Simulation summary

[r2SCAN+rVV10] Rb3Y2NpTe6 (C2/m): volume of the unit cell (Z = 2) = 899.5 Å³
[PET-OMAD-S (machine-learned potential)] TiTaGe2Si2 (F222): volume of the unit cell (24 atoms) = 356.0 Å³, volume per atom = 14.83 Å³
[r2SCAN meta-GGA] ScCo6P4 (P-6m2): volume of the unit cell = 124.2 Å³, number of formula units Z = 1
[SevenNet-0 (machine-learned potential)] GeSiO4 (P21): volume of the unit cell = 185.9 Å³, number of formula units Z = 2